{"formula": "AsIZn₂(110) surface", "sg": "I4̄2d", "xc": "r²SCAN+rVV10", "surface energy [J/m2]": 0.47}
{"formula": "Cu2InAlSe2S2", "sg": "P1", "case": "(01-1) surface", "xc": "r²SCAN+rVV10", "surface energy [J/m2]": 0.64}
{"formula": "alpha-MgNa₂Pb(0001) surface", "case": "Na-terminated, with MgPb beneath", "xc": "r2SCAN", "surface energy [J/m2]": 0.24}
{"formula": "4H-CSi(213̄0) surface", "xc": "r2SCAN", "surface energy [J/m2]": 3.14, "experiment": "CSi (hexagonal, P63mc): mean surface energy 3 J/m²"}
{"formula": "RbK2PdF5", "sg": "P4/mbm", "case": "(110) surface, ending in half a plane of Rb2F2 over K", "xc": "r2SCAN", "surface energy [J/m2]": 0.39}
{"formula": "Hf4ZrN4", "sg": "I4/m", "case": "(001) surface", "xc": "r2SCAN", "surface energy [J/m2]": 1.68}
{"formula": "CsVN2", "sg": "Fd-3m", "case": "(110) surface", "xc": "r2SCAN", "surface energy [J/m2]": 1.22}
{"formula": "Ti6Fe7Al16", "sg": "Fm-3m", "case": "(110) surface", "xc": "r2SCAN", "surface energy [J/m2]": 1.85}
{"formula": "ordered Zr₀.₂Ti₀.₈(001) surface", "sg": "I4/m", "case": "8.3 Å thin film", "xc": "HSE06", "remark": "doubtful: it includes the strain energy of another functional's geometry", "surface energy [J/m2]": 1.71}
{"formula": "h-Al₂Ti(010) surface", "case": "Al-terminated, with Ti beneath", "xc": "r2SCAN", "surface energy [J/m2]": 1.70}
{"formula": "IrPTe(001) surface", "sg": "Pbca", "xc": "r2SCAN", "surface energy [J/m2]": 0.74}
{"formula": "manganese zinc carbide (Mn₂ZnC)", "sg": "R3m", "case": "(112̄0) face, 8.4 Å thin film", "xc": "LDA", "remark": "doubtful: it includes the strain energy of another functional's geometry", "surface energy [J/m2]": 2.77}
{"formula": "titanium oxide (Ti₁₃O₂₂)", "sg": "Cmce", "case": "(111) face", "xc": "r2SCAN", "surface energy [J/m2]": 1.01}
{"formula": "MgMn₂Rh₃ intermetallic", "sg": "P4/mmm", "case": "(101) face, 11.4 Å thin film", "xc": "PBEsol", "surface energy [J/m2]": 2.26}
{"formula": "Sc4Pd2AuIn", "sg": "R-3m", "case": "(11-20) surface, 11.8 Å film", "xc": "r²SCAN+SOC", "remark": "doubtful: it includes the strain energy of another functional's geometry", "surface energy [J/m2]": 1.17}
{"formula": "La₂O₂Te(001) surface", "sg": "I4/mmm", "xc": "r²SCAN+rVV10", "surface energy [J/m2]": 0.88}
{"formula": "barium nickel phosphide (BaNi₃P₇)", "sg": "Imm2", "case": "(013) face, spin polarization neglected", "xc": "r2SCAN", "surface energy [J/m2]": 0.24}
{"formula": "Ag2GaTe3", "sg": "Cc", "case": "(100) surface", "xc": "r²SCAN+rVV10", "surface energy [J/m2]": 0.46}
{"formula": "L12 Cu₃Pd(100) surface", "xc": "PBEsol", "surface energy [J/m2]": 1.87}
{"formula": "Bi₂SeTe₂(100) surface", "sg": "P2₁/m", "case": "12.3 Å thin film", "xc": "SG4", "remark": "doubtful: it includes the strain energy of another functional's geometry", "surface energy [J/m2]": 0.14}
{"formula": "Fe₂CoSn intermetallic", "sg": "F4̄3m", "case": "(100) face", "xc": "r2SCAN", "surface energy [J/m2]": 1.12}
{"formula": "TiWAs2", "sg": "P-6m2", "case": "(20-23) surface", "xc": "PBEsol", "surface energy [J/m2]": 1.96}
{"formula": "rubidium thallium bromide (Rb₂TlBr₃)", "sg": "Immm", "case": "(001) face, 21.5 Å thin film", "xc": "LDA", "remark": "doubtful: it includes the strain energy of another functional's geometry", "surface energy [J/m2]": 0.24}
{"formula": "B82-Zr2Al", "sg": "P63/mmc", "case": "(0001) surface, ending in half a plane of Zr over ZrAl", "xc": "r2SCAN", "surface energy [J/m2]": 2.00}
{"formula": "Li₃Mg₂In₃ intermetallic", "sg": "P4̄m2", "case": "(112) face", "xc": "r2SCAN", "remark": "perhaps lowered by a distortion", "surface energy [J/m2]": 0.58}
{"formula": "C14 Fe₂W(112̄2) surface", "xc": "r2SCAN", "surface energy [J/m2]": 2.87}
{"formula": "hafnium rhodium germanide (HfRh₃Ge₂)", "sg": "P6₃/mmc", "case": "(101̄4) face", "xc": "r2SCAN", "surface energy [J/m2]": 1.74}
{"formula": "NiCu₅Be₇ intermetallic", "sg": "R3m", "case": "(101̄1) face, spin polarization neglected", "xc": "r2SCAN", "surface energy [J/m2]": 2.29}
{"formula": "Y₂ReIr₃ intermetallic", "sg": "R3̄m", "case": "(011̄2) face", "xc": "r2SCAN", "surface energy [J/m2]": 2.12}
{"formula": "Ge₅Na₃O₁₄Sb(101̄1) surface", "sg": "P321", "xc": "r2SCAN", "surface energy [J/m2]": 1.04}
{"formula": "Ni4PdPt", "sg": "Pmm2", "case": "(112) surface", "xc": "r2SCAN", "surface energy [J/m2]": 1.91}
{"formula": "orthorhombic Ag₂O₄S(103) surface", "sg": "Fddd", "xc": "r²SCAN+rVV10", "surface energy [J/m2]": 0.54}